{"formula": "ErPdSb", "sg": "F-43m", "case": "holes", "xc": "r²SCAN + SOC", "remark": "The undoped crystal's own electrons and holes change the coefficient by 10 μV/K or more up to 10¹⁸ per cm³ at 300 K, up to 10¹⁹ at 600 K and up to 10²⁰ at 900 K, and the second set's often at heavier doping and lower temperature too. Those values hang on the gap, and on giving electrons and holes the same relaxation time. In the DFT code and without spin-orbit coupling, HSE06 gives these bands a gap of 0.43 eV", "largest ratio of power factor to scattering time at 600 K with a thermopower of at least 100 μV/K in magnitude [×10¹⁰ W/(m K² s)]": 16}
{"formula": "SnB₂F₈", "sg": "C2/m", "case": "mobile holes (h⁺)", "xc": "HSE06 + SOC", "(S²σ/τ)_max at room temperature [×10¹⁰ W/(m K² s)]": 14, "(S²σ/τ)_max at T = 600 K [×10¹⁰ W/(m K² s)]": 25, "(S²σ/τ)_max at T = 900 K [×10¹⁰ W/(m K² s)]": 33}
{"formula": "Ca5Mo2N7", "sg": "P-1", "case": "electrons", "xc": "HSE06 + SOC", "(S²σ/τ)_max at room temperature [×10¹⁰ W/(m K² s)]": 9.4}
{"formula": "CuYCaSe₃", "sg": "Cmcm", "case": "mobile holes (h⁺)", "xc": "HSE06 + SOC", "largest ratio of power factor to scattering time at room temperature with a thermopower of at least 100 μV/K in magnitude [×10¹⁰ W/(m K² s)]": 4.4}
{"formula": "Sc₂MgO₄", "sg": "Fd3̄m", "case": "mobile holes (h⁺)", "xc": "r²SCAN + SOC", "(S²σ/τ)_max at room temperature [×10¹⁰ W/(m K² s)]": 26, "(S²σ/τ)_max at T = 600 K [×10¹⁰ W/(m K² s)]": 50, "(S²σ/τ)_max at T = 900 K [×10¹⁰ W/(m K² s)]": 58}
{"formula": "SnBaSi₂O₆", "sg": "Cmcm", "case": "conduction electrons", "xc": "r²SCAN + SOC", "(S²σ/τ)_max at room temperature [×10¹⁰ W/(m K² s)]": 7.4, "(S²σ/τ)_max at T = 600 K [×10¹⁰ W/(m K² s)]": 18, "(S²σ/τ)_max at T = 900 K [×10¹⁰ W/(m K² s)]": 32}
{"formula": "BaC₂", "sg": "C2/c", "case": "conduction electrons", "xc": "HSE06 + SOC", "largest ratio of power factor to scattering time at 900 K with a thermopower of at least 100 μV/K in magnitude [×10¹⁰ W/(m K² s)]": 21}
{"formula": "SrSc2S4", "sg": "Pnma", "case": "holes", "xc": "HSE06 + SOC", "largest ratio of power factor to scattering time at room temperature with a thermopower of at least 100 μV/K in magnitude [×10¹⁰ W/(m K² s)]": 4.8}